Within DFT (r2SCAN), KInI$_3$ [R3, no. 146] is found to have a volume of the conventional unit cell (hexagonal axes) of 1346 Å³ and a number of atoms in the cell of 30.
Hg$_2$ZnSTe$_2$ [P3m1, no. 156] was studied in PET-OMat-S (machine-learned potential), where its volume of the unit cell (6 atoms) equals 187.1 Å³.
γ-Si3N4 [Fd-3m] was studied in DFT (LDA), where its unit cell volume (56 atoms) equals 457.6 Å³.
Mn$_4$GaGe [P2/m, no. 10] was studied in DFT (r2SCAN), where its conventional cell volume (Z = 1) equals 86.52 Å³.
Ga4Te3Se3 [P1] was studied in DFT (r2SCAN), where its unit cell volume equals 289.5 Å³, its number of atoms in the cell equals 10 and its volume per atom equals 28.95 Å³.
Within DFT (r2SCAN), Ba$_4$Zn$_4$Ge$_{19}$ [I$\bar{4}$3m, no. 217] is found to have a volume of the unit cell (54 atoms) of 1228 Å³.
Within DFT-PBEsol, KLaSn2O6 [P4/mmm] is found to have a cell volume V (Z = 1) of 134.0 Å³.
SrTbF$_5$ [P2$_1$/c, no. 14] was studied in DFT (r2SCAN), where its unit cell volume (28 atoms) equals 394.2 Å³.
B3N2P [Imm2] was studied in GFN1-xTB (tight binding), where its unit-cell volume (12 atoms) equals 93.41 Å³ and its volume per atom equals 7.784 Å³.
Within GFN1-xTB (tight binding), Ga3P2As [P3m1] is found to have a unit cell volume (Z = 1) of 138.0 Å³.
Sr$_2$CaHf$_3$O$_9$ [Pm, no. 6] was studied in DFT-PBEsol, where its unit-cell volume (60 atoms) equals 790.9 Å³.
Within DFT (r2SCAN), Mn$_2$BiSb [P$\bar{3}$m1, no. 164] is found to have a volume of the conventional unit cell (8 atoms) of 182.7 Å³.